DFT results

Compound	Symmetry	System	Method	Remark	Result
Cs2SrCdAs2	P-4m2	Rb incorporated on the Cs sublattice, 1 out of 8	revPBE0	-	calculated widest gap near the Fermi level 1.805 eV; calculated gap between filled and empty levels 1.805 eV
KCo3Ru4O12	P-1	-	DFT-r2SCAN	-	calculated band gap 0.00 eV
CrSeS	P21/m	-	r2SCAN+rVV10	-	magnetisation 0.47 T; spin polarisation at Fermi level 55 %
GaSnO2	C2/m	-	r2SCAN+rVV10	-	volume 14.9 Å³/atom
Sr2YWO6	P21/c	-	PBEsol+U	without LO-TO splitting	top optical phonon 784 cm-1
Rb2VMnF6	Fm-3m	-	SCAN	-	largest spin moment on one atom 4.594 μB
Ag3Bi3ZrSe8	R-3m	-	r2SCAN+rVV10	-	electrons per atom (filled shells, Ag 4d) 9.8; band centre from the valence band top (filled shells, Ag 4d) -3.83 eV; electrons per atom (filled shells, Bi 6s) 2.0; band centre from the valence band top (filled shells, Bi 6s) -10.81 eV; electrons per atom (filled shells, Bi 6p) 2.3; electrons per atom (filled shells, Zr 4d) 2.5
Co3Ga2Zn2	R-3m	-	DFT-PBEsol	-	energy of formation -0.12 eV/atom
RbCaPu2Cl8	P2/m	-	r2SCAN+rVV10	-	site moments (Pu) 5.11 μB
La2TaIr3Si4	P-4m2	-	DFT-r2SCAN	-	states at Fermi level with spin-orbit coupling 0.55 per eV per atom; cohesive energy with spin-orbit coupling 6.23 eV/atom
Cu2In2Te3S	C2	-	r2SCAN+rVV10	-	field gradient Vzz (Cu) -2.24 ×10²¹ V/m²; field gradient's asymmetry (Cu) 0.43; quadrupole coupling size (Cu) 11.9 MHz; highest NQR line (Cu) 6.14 MHz; field gradient Vzz (In) -2.03 ×10²¹ V/m²; field gradient's asymmetry (In) 0.09
LiO4Cl	I-42m	-	DFT (LDA)	-	static permittivity 5.5
Sr3Au8Bi	R3m	-	DFT-r2SCAN	-	unscreened plasma energy of free electrons 2.82 eV; least unscreened plasma energy over polarisations 1.78 eV; plasmonic quality −ε1/ε2 at 633 nm 0.42; sunlight absorbed by an opaque piece 37 %; daylight through a 10 nm film 30 %; width of hyperbolic range 0.00 eV
VMn2Si	P4/mmm	+3% biaxial strain in the (001) plane, other dimensions held	DFT (LDA)	-	density of states within about 0.2 eV of the Fermi level 0.878 states/eV per atom; mean Fermi velocity 2.292 10⁵ m/s; spin polarisation near the Fermi level -47.25 %; largest spin moment on one atom 0.510 μB
La4CuMn3P3O4Te	Pmm2	-	DFT-r2SCAN	-	volume 18.9 Å³/atom
WMoCr14	P4/mmm	-	DFT-r2SCAN	-	states at Fermi level with spin-orbit coupling 0.14 per eV per atom
FeSn4	I4/mmm	-	optPBE-vdW	-	energy of formation 0.09 eV/atom
Zr2S	P63/mmc	-0.75% uniaxial strain along [0001]	OFR2	-	density of states within about 0.2 eV of the Fermi level 0.396 states/eV per atom; energy relative to the unstrained cell 0.727 meV/atom; uniaxial stress, positive in tension -1.632 GPa
Dy3Ni6Al2	Im-3m	-	DFT-r2SCAN	-	shear modulus 56.3 GPa; Young's modulus 144 GPa; Poisson ratio 0.28; density 8.56 g/cm³; hydrostatic bulk modulus 110 GPa; universal anisotropy index 0.37
ScRu2Ge2	I4/mmm	element: Sc	r2SCAN, harmonic	-	lowest optical phonon at Γ (negative if imaginary) by r2SCAN 84 cm⁻¹; highest phonon at Γ without the LO shift by r2SCAN 305 cm⁻¹; lowest phonon among the waves that double the cell (negative if imaginary) by r2SCAN 51 cm⁻¹; most imaginary phonon (negative, or 0 if there is none) by r2SCAN 0 cm⁻¹; top of the phonon spectrum by r2SCAN 313 cm⁻¹; mean phonon frequency by r2SCAN 181 cm⁻¹
Ca2PbGeCl8	P2/m	-	r2SCAN+rVV10 shifted to the HSE06 gap	-	refractive index at long wavelengths 1.90; electronic permittivity 3.63; refractive index at 589 nm 1.96; birefringence at long wavelengths 0.047; birefringence at 589 nm 0.050; Abbe number 23
Ti2Ir2BiAs	Pm	Ge incorporated on the As sublattice, Wyck. 1a, frac. coords. 0.99 0 0.51, most defect-favoring growth limit	r2SCAN with HSE06 band edges	-	formation energy with Fermi level in mid gap -0.58 eV
SrCaSn	Pnma	holes	r2SCAN+SOC	The undoped crystal's own electrons and holes change the coefficient by 10 μV/K or more up to 10¹⁸ per cm³ at 600 K and up to 10¹⁹ at 900 K, and the second set's often at heavier doping and lower temperature too. Those values, of which some even have their sign reversed, hang on the gap, and on giving electrons and holes the same relaxation time. r2SCAN usually makes a gap too narrow. HSE06 gives these bands a gap of 0.64 eV	Seebeck coefficient at 300 K (doping 1e+18 per cm³) 480 μV/K; Seebeck coefficient at 300 K (doping 1e+19 per cm³) 285 μV/K; Seebeck coefficient at 300 K (doping 1e+20 per cm³) 117 μV/K; Seebeck coefficient at 300 K (doping 1e+21 per cm³) 39 μV/K
KAmHfZrO6	Cm	-	DFT-r2SCAN	-	other spins edge below the valence band top 1.30 eV; other spins edge above the conduction band bottom 2.23 eV